Computed values

Within r2SCAN+rVV10, CuMnSeI in Pmm2 is found to have a magnetization M of 0.00 Bohr magnetons per atom.
Ac7CoN2 in No. 164 was studied in DFT (r2SCAN), where its magnetization M equals 0.15 Bohr magnetons per atom.
nickel monoboride (NiB) in No. 63 was studied in DFT-PBEsol, where its magnetization M equals 0.00 Bohr magnetons per atom.
Within DFT (r2SCAN), EuGeTaO6 in P312 is found to have a magnetization M of 0.67 Bohr magnetons per atom.
BaSr3Ti4O12 in No. 8 was studied in DFT (r2SCAN), where its magnetization M equals 0.00 Bohr magnetons per atom.
dilithium sulfate (Li2SO4) in No. 122 was studied in DFT (LDA), where its magnetization M equals 0.00 Bohr magnetons per atom.
Within DFT (r2SCAN), YAuO2 in R-3m is found to have a magnetization M of 0.00 Bohr magnetons per atom.
Within DFT (r2SCAN), Zn(OH)2·3H2O in P1 is found to have a magnetization M of 0.00 Bohr magnetons per atom.
Within DFT (r2SCAN), MgAuGa in F-43m is found to have a magnetization M of 0.00 Bohr magnetons per atom.
PdV2Se6 in No. 12 was studied in r2SCAN+rVV10, where its magnetization M equals 0.00 Bohr magnetons per atom.
Within r2SCAN+D4, HI in P-4 is found to have a magnetization M of 0.00 Bohr magnetons per atom.
W2O5F in No. 123 was studied in DFT-PBE, where its magnetization M equals 0.00 Bohr magnetons per atom.
Within DFT-PBE, LiSrCa2 in No. 216 is found to have a magnetization M of 0.00 Bohr magnetons per atom.
Within HSEsol, Li2CdI4 in No. 121 is found to have a magnetization M of 0.00 Bohr magnetons per atom.
Hg3SeS3 in No. 1 was studied in r2SCAN+rVV10, where its magnetization M equals 0.00 Bohr magnetons per atom.
ThRu2P2 in No. 164 was studied in DFT-PBEsol, where its magnetization M equals 0.00 Bohr magnetons per atom.
Sr7ClF13 in No. 174 was studied in DFT (r2SCAN), where its magnetization M equals 0.00 Bohr magnetons per atom.
Within DFT-PBE, LiDy3Rh3 in No. 148 (remark: 4f moments left out) is found to have a magnetization M of 0.00 Bohr magnetons per atom.
Within DFT (r2SCAN), rubidium hexafluorozirconate (Rb2ZrF6) in No. 164 is found to have a magnetization M of 0.00 Bohr magnetons per atom.
Re2RuB in No. 12 was studied in DFT (r2SCAN), where its magnetization M equals 0.00 Bohr magnetons per atom.
FeOCl·H2O in P21 was studied in DFT (r2SCAN), where its magnetization M equals 0.00 Bohr magnetons per atom.
bismuth uranate (Bi2UO6) in No. 164 was studied in r2SCAN+rVV10, where its magnetization M equals 0.00 Bohr magnetons per atom.
Within DFT (r2SCAN), Lu2Mn3Si5 in No. 128 (remark: the magnetic order is undecided) is found to have a magnetization M of 0.17 Bohr magnetons per atom.
Within DFT (r2SCAN), CuZnGa in No. 216 is found to have a magnetization M of 0.00 Bohr magnetons per atom.
Within DFT (r2SCAN), LaZn2 in No. 74 is found to have a magnetization M of 0.00 Bohr magnetons per atom.
Within DFT-PBE, 2H-caesium nickel fluoride is found to have a magnetization M of 0.40 Bohr magnetons per atom. In the lab, CsNiF3 (phase not stated) shows a saturation moment per atom of 0.12 μB (4.2 K, not the form ordering near 2.7 K).
ErMg3 in No. 221 was studied in DFT-PBEsol (remark: 4f moments left out), where its magnetization M equals 0.00 Bohr magnetons per atom.
Within DFT (r2SCAN), Li2AgAl5 in No. 123 is found to have a magnetization M of 0.00 Bohr magnetons per atom.
PtSnS in No. 198 was studied in DFT-PBE, where its magnetization M equals 0.00 Bohr magnetons per atom.
TlVO3 in R-3 was studied in r2SCAN+rVV10, where its magnetization M equals 0.00 Bohr magnetons per atom.
Within DFT (r2SCAN), LiEuOTe in P4/nmm (remark: the magnetic order is undecided) is found to have a magnetization M of 1.54 Bohr magnetons per atom.
Ni4S3Br2 in No. 166 was studied in r2SCAN+rVV10, where its magnetization M equals 0.00 Bohr magnetons per atom.